{"compound": "YZrRu4", "space_group": "F-43m", "method": "r2SCAN", "mean atomic volume [Å3/atom]": 17.0}
{"compound": "Ba2SnVO6", "space_group": "I4/mmm", "method": "r2SCAN+U", "mean Ba Bader volume [Å^3]": 20.7, "mean Sn Bader volume [Å^3]": 9.6, "mean V Bader volume [Å^3]": 7.0, "mean O Bader volume [Å^3]": 12.4}
{"compound": "ordered Ba0.5Ca0.5Zn5", "space_group": "#47", "method": "r2SCAN", "stiffness coefficient c11 [GPa]": 135, "stiffness coefficient c12 [GPa]": 43.8, "stiffness coefficient c13 [GPa]": 35.1, "stiffness coefficient c22 [GPa]": 88.7, "stiffness coefficient c23 [GPa]": 46.0, "stiffness coefficient c33 [GPa]": 95.9}
{"compound": "C19H14O2S3", "space_group": "#2", "method": "r2SCAN+rVV10", "energy separation ΔE to the next valence band [eV]": 0.14}
{"compound": "HgIn2Se2", "space_group": "#187", "method": "HSE06", "theoretical band gap E_g [eV]": 1.40}
{"compound": "TiSn3S7Te", "space_group": "#156", "system": "+2.4% uniaxial strain along [11-20], other dimensions held", "method": "HSE06", "remark": "doubtful: the average over energy may be far from the value at the Fermi level itself, and can even change the other way", "density of states within about 0.4 eV of the Fermi energy [states/eV per atom]": 0.179}
{"compound": "Co3Pt", "space_group": "#123", "method": "r2SCAN", "Pt magnetic moment [μ_B]": 0.33}
{"compound": "ScInS3", "space_group": "#36", "system": "Mg substituting for In (MgIn)", "method": "r2SCAN+rVV10 with HSE06 band edges", "(+1/0) thermodynamic transition level above the valence band edge [eV]": 0.10, "(+1/0) thermodynamic transition level below the conduction band edge [eV]": 2.57, "(0/-1) thermodynamic transition level above the valence band edge [eV]": 0.24, "(0/-1) thermodynamic transition level below the conduction band edge [eV]": 2.43}
{"compound": "Pn-3m Cu2O(110) on F-43m CdS(110)", "method": "r2SCAN+rVV10", "shortest interatomic distance across the interface [angstrom]": 2.15}
{"compound": "Ti3CO2", "space_group": "#70", "method": "RPBE", "RPBE-calculated nitrogen adsorption energy ΔE_N* [eV]": -0.20}
{"compound": "LaMnGeO5", "space_group": "#2", "method": "r2SCAN+U", "Bader partial charge averaged over La sites [e]": 2.23, "Bader partial charge averaged over Mn sites [e]": 1.87, "Bader partial charge averaged over Ge sites [e]": 2.42, "Bader partial charge averaged over O sites [e]": -1.30}
{"compound": "zircon-type scandium orthovanadate", "system": "vanadium vacancy defect (Va_{V})", "method": "HSE06", "remark": "further charges may be stable", "FWHM at 300 K of the luminescence from electron capture by a centre of charge +2 [eV]": 0.88}
{"compound": "monoclinic HfTe3(001)/cubic NaCl(100) interface", "method": "r2SCAN+rVV10 with HSE06 band edges", "remark": "this method failed a lab check: a barrier's change between two metals on one substrate", "Schottky barrier Φ_n [eV]": 4.15, "Schottky barrier Φ_p [eV]": 2.54}
{"compound": "La2AuGa4Al3", "space_group": "#115", "method": "r2SCAN", "density of states at the Fermi level [per eV per atom]": 0.23}
{"compound": "ordered W0.75Mo0.25Te0.5Se1.5", "space_group": "#187", "method": "HSE06 with spin–orbit coupling", "σ/τ at zero doping and T = 600 K [×10¹⁸ per Ω m s]": 0.00047, "σ/τ at zero doping and T = 900 K [×10¹⁸ per Ω m s]": 0.024}
{"compound": "Cu2Fe3P6TeO24", "space_group": "#1", "method": "r2SCAN+U", "mean Cu Bader volume [Å^3]": 14.2, "mean Fe Bader volume [Å^3]": 7.5, "mean P Bader volume [Å^3]": 2.8, "mean Te Bader volume [Å^3]": 8.2, "mean O Bader volume [Å^3]": 15.3}
{"compound": "FePtAu2", "space_group": "#99", "method": "r2SCAN", "absorptive part of the interband relative permittivity at 3 eV": 14, "absorptive part of the interband relative permittivity at 5 eV": 6.3}
{"compound": "Cs2RbAuF6", "space_group": "Fm-3m", "method": "r2SCAN", "F-site V_zz [×10²¹ V/m²]": 12.7, "EFG asymmetry (F)": 0.00}
{"compound": "La0.25Sr0.75Rh2Ge2", "space_group": "#139", "system": "randomly substituted solid solution", "method": "r2SCAN", "average first-neighbour La–Rh interatomic distance [angstrom]": 3.41, "average first-neighbour La–Ge interatomic distance [angstrom]": 3.27, "average first-neighbour Sr–Rh interatomic distance [angstrom]": 3.42, "average first-neighbour Sr–Ge interatomic distance [angstrom]": 3.29}
{"compound": "CsCuMnSe3", "space_group": "#11", "method": "r2SCAN+rVV10", "Cu magnetic moment [μ_B]": -0.06, "Mn magnetic moment [μ_B]": 3.51}
{"compound": "Cu2CdTiSTe3", "space_group": "#8", "method": "BEEF-vdW", "theoretical band gap E_g [eV]": 0.19}
{"compound": "ordered GdBeGe0.5Si0.5", "space_group": "#187", "method": "r2SCAN", "optical absorption per unit volume of a small spherical particle in water between 400 and 700 nm [μm²/μm³]": 14, "optical absorption per unit volume of a small spherical particle in water between 700 and 1350 nm [μm²/μm³]": 3.8}
{"compound": "Ag3RhBr2F6", "space_group": "C2/m", "method": "r2SCAN", "Rh-site V_zz [×10²¹ V/m²]": 9.34, "EFG asymmetry (Rh)": 0.87, "Br-site V_zz [×10²¹ V/m²]": 23.6, "EFG asymmetry (Br)": 0.60, "absolute value of eQV_zz/h at the bromine nucleus [MHz]": 176, "highest nuclear quadrupole resonance frequency of bromine [MHz]": 93.1}
{"compound": "LaB4C4", "space_group": "#187", "system": "+2.4% biaxial strain in the (0001) plane", "method": "r2SCAN", "density of states within about 0.2 eV of the Fermi energy [states/eV per atom]": 0.432, "E_strain [meV/atom]": 23.88, "average in-plane stress (σ_xx + σ_yy)/2 (tensile > 0) [GPa]": 11.69}